Calculated properties

At the DFT (r2SCAN) level, VWIr6 (P-6m2) shows an electrons per atom (filled shells, V 3d) of 3.8, a band centre from the Fermi level (filled shells, V 3d) of -2.65 eV, an electrons per atom (filled shells, W 5d) of 4.8, a band centre from the Fermi level (filled shells, W 5d) of -4.07 eV, an electrons per atom (filled shells, Ir 5d) of 7.8 and a band centre from the Fermi level (filled shells, Ir 5d) of -4.07 eV.
According to DFT (r2SCAN), Ba2PtAuAl4 (Amm2) has an electrons per atom (filled shells, Ba 5p) of 6.0, a band centre from the Fermi level (filled shells, Ba 5p) of -13.87 eV, an electrons per atom (filled shells, Pt 5d) of 9.1, a band centre from the Fermi level (filled shells, Pt 5d) of -3.95 eV, an electrons per atom (filled shells, Au 5d) of 9.6 and a band centre from the Fermi level (filled shells, Au 5d) of -5.69 eV.
At the DFT (r2SCAN) level, Y6Zn2Sb (Immm) shows an electrons per atom (filled shells, Sb 5p) of 3.9 and a band centre from the Fermi level (filled shells, Sb 5p) of -3.24 eV.
According to DFT (r2SCAN), HfPdAgIn (F-43m) has an electrons per atom (filled shells, In 5s) of 1.1, a band centre from the Fermi level (filled shells, In 5s) of -6.58 eV, an electrons per atom (filled shells, In 5p) of 2.6 and a band centre from the Fermi level (filled shells, In 5p) of -3.12 eV.